Simulation summary

With DFT (r2SCAN), we obtain for RuAuAl2 (space group Cmmm) a L* value of 72, a redness (a*) of 9, a b* coordinate in CIELAB colour space of 9 and a chroma in the CIE L*a*b* colour space of 12.

Calculations on Ba2Pt4AuAs3 (space group P-4m2) with DFT (r2SCAN) yield a L* value of 76, a redness (a*) of -4, a b* coordinate in CIELAB colour space of 9 and a chroma in the CIE L*a*b* colour space of 10.

With DFT (r2SCAN), we obtain for Ba2Au3Sn6 (space group P-62m) a L* value of 80, a redness (a*) of 2, a b* coordinate in CIELAB colour space of -1 and a chroma in the CIE L*a*b* colour space of 2.

Calculations on YIn2Ga (space group P4/mmm) with DFT (r2SCAN) yield a L* value of 87, a redness (a*) of -2, a b* coordinate in CIELAB colour space of 2 and a chroma in the CIE L*a*b* colour space of 3.